First-principles data

Compound & Symmetry & Functional & Remark & Total spin moment [μB/formula unit] \\
\hline
silver subfluoride (Ag$_{2}$F) & P-3m1 & rev-vdW-DF2 & - & 0.00 \\
cubic Y$_{3}$Ga$_{3}$Cr$_{2}$O$_{12}$ & Ia-3d & DFT-r2SCAN & the magnetic order is undecided & 0.00 \\
monoclinic Pd$_{9}$Te$_{4}$ & P2$_{1}$/c & DFT-r2SCAN & - & 0.00 \\
tetragonal BAsO$_{4}$ (boron arsenate) & I-42m & r2SCAN+rVV10 & - & 0.00 \\
MgRuSb & P4/nmm & DFT-r2SCAN & - & 0.00 \\
rhombohedral IrCo$_{3}$ & R-3m & PW91 & other calculations of this phase find no net moment & 5.28 \\
rhombohedral ReIr$_{3}$ & R-3 & DFT-r2SCAN & - & 0.00 \\
monoclinic CuAuCrO$_{5}$ & P2$_{1}$/m & r2SCAN+U & - & 0.00 \\